Computed values

1. PbCaSe2 (R-3m): r²SCAN temperature derivative of the energy gap near 300 K at constant lattice parameters, from r2SCAN lattice dynamics -0.325 meV/K